formula & space group & case & functional & result \\
\hline
CdZn$_{2}$O$_{3}$ & Cc & - & AMSET without the carriers' screening of phonons (r²SCAN's bands fitted to HSE06's, with spin-orbit coupling) & Fröhlich scattering fraction for holes in the impurity-free crystal at 600 K 83 %; thermoelectric power factor (PF) anisotropy ratio, best/worst axis, with hole doping optimized for the best axis (AMSET, T = 600 K) 1.1; maximum p-type power factor along the best axis at 600 K from AMSET 12.9 μW/(cm K²); σ (p = 10¹⁹ cm⁻³, 600 K, AMSET) 5 S/cm; μ$_{h}$ (p = 10¹⁹ cm⁻³, 600 K, AMSET) 3 cm2/V·s \\
Ti$_{3}$C$_{2}$Sb & P6$_{3}$/mmc & - & r²SCAN & calculated E$_{gap}$ with SO coupling 0.00 eV \\
Cd$_{4}$SnSSe$_{4}$ & R3m & - & BEEF-vdW & DOS within ~0.2 eV of E$_{F}$ 0.111 states/eV per atom \\
Ag$_{2}$GeTeO$_{6}$ & R3 & using the Ag$_{2}$SiTeO$_{6}$ cell parameters & r²SCAN & lowest Γ-point phonon frequency excluding acoustic modes (imaginary reported as negative) 80.63 cm-1 \\
YSc$_{3}$O$_{6}$ & P2$_{1}$/m & F-for-O substitution, 2e position (0.12, 0.25, 0.96), grown under conditions most conducive to this defect & r²SCAN with HSE06 band edges & defect formation energy at mid-gap -1.69 eV \\
CdHg2Zn2Se5 & I-4m2 & +1% biaxial strain in the (001) plane & PET-OMat-S (machine-learned potential) & lowest Γ-point phonon frequency excluding acoustic modes (imaginary reported as negative) 24.07 cm-1 \\
LuScO$_{2}$I$_{2}$ & C2/m & - & r²SCAN+rVV10 & absolute value of the nuclear quadrupole coupling constant of scandium 23.6 MHz; maximum scandium nuclear quadrupole resonance (NQR) frequency 4.99 MHz \\
NiTe$_{2}$O$_{6}$F$_{2}$ & P$\bar{3}$ & using the PtTe$_{2}$O$_{6}$F$_{2}$ cell parameters & HSE & magnetization M 0.18 μB/atom \\